{"compound": "Y2Pd9In", "space_group": "No. 123", "method": "r2SCAN", "bulk elastic modulus [GPa]": 144}
{"compound": "Cs2Ni15Ir3In16Sb4", "space_group": "R3m", "method": "r2SCAN+rVV10", "remark": "the magnetic order is undecided", "maximum local moment m_max [Bohr magnetons]": 0.25, "μ_0M_s [T]": 0.02, "absolute DOS spin polarization at E_F [%]": 9, "ferromagnetic stabilization energy relative to the lowest competing magnetic order [meV per magnetic atom]": 0.0}
{"compound": "HfZrSeO5", "space_group": "No. 6", "system": "uniaxial ε_[010] = -1.5%, ε_⊥ = 0", "method": "HSE06+D3", "calculated smallest direct gap [eV]": 1.792, "strain-induced change in total energy [meV per atom]": 3.334, "uniaxial tensile stress (negative in compression) [GPa]": -4.990}
{"compound": "WSi", "space_group": "No. 198", "method": "r2SCAN", "calculated band gap with SOC [eV]": 0.00}
{"compound": "CsRbFe2Br8", "space_group": "P-1", "method": "r2SCAN+U+rVV10", "magnetic moment [Bohr magnetons per atom]": 0.00}
{"compound": "NbMo5", "space_group": "No. 65", "method": "r2SCAN, from the optical spectrum", "plasma frequency of the conduction electrons [eV]": 7.53}
{"compound": "CsIOF4", "space_group": "Pnma", "system": "electrons", "method": "r2SCAN + spin-orbit coupling", "remark": "The electrons are so heavy that they may hop rather than move in bands, which the calculation assumes", "Seebeck coefficient α for a doping density of 1e+18/cm³ at 300 K [μV K⁻¹]": -719, "Seebeck coefficient α for a doping density of 1e+19/cm³ at 300 K [μV K⁻¹]": -520, "Seebeck coefficient α for a doping density of 1e+20/cm³ at 300 K [μV K⁻¹]": -322, "Seebeck coefficient α for a doping density of 1e+21/cm³ at 300 K [μV K⁻¹]": -128}
{"compound": "ZnSc2S4", "space_group": "No. 227", "system": "Sc-site Zr (Zr_Sc), at the chemical potential limit most favorable to the defect", "method": "r2SCAN with HSE06 band edges", "formation energy ΔE_f with the Fermi level at the center of the bandgap [eV]": -0.79}
{"compound": "TiSnSe4", "space_group": "No. 10", "method": "r2SCAN+rVV10", "density of states at the Fermi level [per eV per atom]": 0.27}
{"compound": "La3Co4Al2", "space_group": "C2/m", "method": "r2SCAN", "V/N [Å^3/atom]": 20.5}
{"compound": "Y5SnTe4", "space_group": "No. 87", "method": "r2SCAN+rVV10", "shear modulus of elasticity [GPa]": 34, "modulus of elasticity [GPa]": 87}
{"compound": "WS2", "space_group": "P-6m2", "system": "F on S's site, site 2h at 1/3 2/3 0.08, in the growth that favours it most", "method": "r2SCAN+rVV10 with HSE06 band edges", "defect formation energy ΔH_D,q (q = +1, E_F = E_V) [eV]": 1.07, "defect formation energy ΔH_D,q (q = 0, E_F = E_V) [eV]": 1.83, "defect formation energy ΔH_D,q (q = -1, E_F = E_V) [eV]": 3.24}
{"compound": "Ba4BiPO", "space_group": "No. 107", "method": "r2SCAN+rVV10 and r2SCAN", "maximum longitudinal piezoelectric coefficient e_33* [C/m²]": 0.23, "largest longitudinal piezoelectric modulus d [pC/N]": 4.5, "largest shear piezoelectric strain coefficient [pC/N]": 5.2, "unsigned hydrostatic piezo coefficient d_h [pC/N]": 1.4, "maximum longitudinal piezoelectric voltage coefficient [mV m/N]": 31.1, "largest electromechanical coupling k_t² [%]": 0.5}
{"compound": "NiIrSbO6", "space_group": "No. 102", "method": "r2SCAN+U", "calculated smallest direct band-gap energy E_g,dir [eV]": 0.71}
{"compound": "YCu4", "space_group": "No. 139", "method": "r2SCAN", "unscreened free-electron (Drude) plasma energy [eV]": 5.98, "unscreened plasma energy (minimum over polarisation directions) [eV]": 5.10, "lowest plasmon frequency [eV]": 11.64, "localised surface plasmon Q factor (−ε_1/ε_2) for 633 nm light": 1.1, "α_s (opaque sample) [%]": 32, "daylight transmission at 10 nm thickness [%]": 46}
{"compound": "Ba2Cu2BiAs", "space_group": "No. 187", "system": "P-6m2-ordered, unlike-pair fraction 50%", "method": "LDA", "remark": "doubtful: it includes the strain energy of another functional's geometry", "heat of formation [eV/atom]": -0.63}